DFT results

compound	symmetry	case	theory	remark	result
ordered SrTe0.25Se0.75	Pmmm	-	GGA-PBEsol	doubtful	effective mass of electrons 0.36 m₀
Mg2Zn4Ga3	P-1	-	r²SCAN	-	single-crystal elastic constant C24 2.7 GPa; single-crystal elastic constant C25 0.5 GPa; single-crystal elastic constant C26 0.2 GPa; single-crystal elastic constant C34 9.2 GPa; single-crystal elastic constant C35 -0.2 GPa; single-crystal elastic constant C36 0.1 GPa
Yb5CuSn3	P63/mcm	-	r²SCAN	-	DOS(EF) 2.16 per eV per atom
scheelite-type HfGeO4	-	interstitial Ge (Ge_i), in the growth regime where the defect forms most readily	r²SCAN with HSE06 band edges	further charges may be stable	formation energy in the -2 charge state with the Fermi level at the valence band maximum 16.73 eV
baddeleyite-type HfO2	-	In-for-Hf substitution paired with a Sr-for-Hf substitution (In_Hf–Sr_Hf)	HSE06	the host may rearrange around In_Hf–Sr_Hf(0)	magnetic moment (q = 0) 1 μ_B
LuScCCl2	P3m1	-	r²SCAN+rVV10	-	Sc–C nearest-neighbor distance 2.37 Å; Lu–C nearest-neighbor distance 2.40 Å; Sc–Cl nearest-neighbor distance 2.60 Å; Lu–Cl nearest-neighbor distance 2.67 Å
AuCuRhY	Pmmm	-	r²SCAN	-	mean Bader charge on yttrium atoms 1.70 e; mean Bader charge on rhodium atoms -0.72 e; mean Bader charge on copper atoms -0.07 e; mean Bader charge on gold atoms -0.91 e
ZnEuH4	Pnma	-	r²SCAN	-	ΔHf -0.41 eV per atom
Co2CuCsCl8	R-3	-	r²SCAN+U+rVV10	-	energy above the ground-state hull 74 meV per atom; density 3.37 g/cm3
Rh2Se3O9	P63/m	at T = 600 K	r²SCAN	-	a-axis lattice thermal conductivity of a single 100 nm grain 1.4 W/(m K); lattice contribution to the thermal conductivity along b within one grain of size 100 nm 1.4 W/(m K); single-grain lattice thermal conductivity κl (c axis, 100 nm grain) 4.0 W/(m K)
In2Te3	I41md	interstitial Te, in the growth that favours it most	r²SCAN+rVV10 with HSE06 band edges	further charges may be stable	formation energy in the 0 charge state with the Fermi level at the valence band maximum 0.31 eV; formation energy in the -1 charge state with the Fermi level at the valence band maximum 1.95 eV; formation energy in the -2 charge state with the Fermi level at the valence band maximum 3.29 eV
Sr3Al2As4	C2/c	interstitial Al	r²SCAN+rVV10 with HSE06 band edges	-	zero-phonon transition energy for hole capture by the q = +1 defect 0.92 eV; relaxation energy for hole capture in charge state +1 0.35 eV; average phonon energy for hole capture in charge state +1 22 meV; lower bound on the Huang–Rhys factor S for hole capture in charge state +1 15.7; classical barrier for nonradiative hole capture in charge state +1 0.23 eV; vertical emission energy for radiative hole capture by the +1 state 0.57 eV
TiSn	P63/mmc	-	GGA-PBEsol	-	density of states N(E) averaged over approximately EF ± 0.2 eV 0.731 states/eV per atom; ⟨vF⟩ 2.716 10⁵ m/s
Sn2AgPd2	P-3m1	-	r²SCAN	metallic, and in good metals electrons carry most of the heat	Wiedemann–Franz electronic thermal conductivity at 300 K 70 W/(m K); Pugh ratio (K/G) 3.37; speed of sound (longitudinal) 3.97 km s⁻¹; vt 1.83 km s⁻¹; average speed of sound 2.06 km s⁻¹; TD 227 K; minimum phonon thermal conductivity 0.58 W/(m K)
AlCu4La	Cmmm	-	r²SCAN	-	shear modulus of elasticity 44 GPa; modulus of elasticity 115 GPa
CsCuMnCl5	C2/c	-	r²SCAN+U+rVV10 shifted to the HSE06 gap	-	zero-frequency electronic refractive index 2.08; optical dielectric constant 4.33; refractive index n (λ = 589 nm) 1.52; Δn(λ → ∞) 0.313; birefringence at 589 nm 0.982; direct-transition absorption onset at α = 1 × 10⁴ cm⁻¹ 1.46 eV